Simulation summary

trigonal MoCr<sub>3</sub>Al<sub>2</sub>C<sub>2</sub> (space group P3m1) by HSEsol => unit cell volume (Z = 1) 88.60 Å³, volume per atom 11.08 Å³
NaBaHgSb (space group F-43m) by PET-OMat-S+D3(BJ) (machine-learned potential) => unit cell volume 504.0 Å³, number of formula units Z 4